{"compound": "YRu3Ni2", "space_group": "P6/mmm", "method": "PET-OMat-S (machine-learned potential)", "unit cell volume [Å³]": 93.38, "number of formula units Z": 1, "volume per atom [Å³]": 15.56}
{"compound": "Pd6ZnSi", "space_group": "I4/mmm", "method": "r2SCAN", "unit cell volume [Å³]": 227.9, "number of atoms in the cell": 16}